DFT results

Formula, Functional, Remark, Glass-limit thermal conductivity at 300 K from Cahill's formula [W/m·K], Glass-limit thermal conductivity from Cahill's formula for T ≫ ΘD [W/m·K], Longitudinal sound velocity vl [km s⁻¹], Transverse sound speed cT [km s⁻¹]
glassy Ag–Te (14 at.% Ag and 86 at.% Te), r2SCAN+rVV10, a learned potential made the glass; its conductivities tend to be high, 0.26, 0.26, 2.40, 1.23
glassy Ta₀.₇₄Mg₀.₁₉Al₀.₀₇Ox, r2SCAN+rVV10, a learned potential made the glass, 0.86, 0.94, 4.47, 2.42
"glassy silicon-boron-carbon-nitrogen (16 at.% Si, 30 at.% B, 35 at.% C and 19 at.% N, mass density 2.620 g cm⁻³)", r2SCAN+rVV10, a learned potential made the glass, 1.7, 3.1, 11.3, 6.51
glassy indium tin oxide (In₀.₅₉Sn₀.₄₁O₁.₇₀₅), r2SCAN+rVV10, a learned potential made the glass, 0.91, 1.0, 5.08, 2.55
glassy Si₀.₅₈Al₀.₃₃Ca₀.₀₉Ox, r2SCAN+rVV10, a learned potential made the glass, 1.1, 1.3, 6.13, 3.53
"glassy Si-Zr-O-N (cation ratio Si:Zr = 92:8, N/(N+O) = 0.17)", r2SCAN+rVV10, a learned potential made the glass, 1.2, 1.4, 6.65, 3.87
"glassy Ge–Te–Se (40 at.% Ge, 22 at.% Te and 38 at.% Se)", r2SCAN+rVV10, a learned potential made the glass; its conductivities tend to be high, 0.29, 0.29, 2.41, 1.32
glassy Al₀.₅₃La₀.₃₈Zr₀.₀₉Ox, r2SCAN+rVV10, a learned potential made the glass, 0.96, 1.1, 5.48, 2.85
glassy Sn₀.₅₁Ge₀.₂₉W₀.₂Ox, r2SCAN+rVV10, a learned potential made the glass, 0.79, 0.85, 4.15, 2.32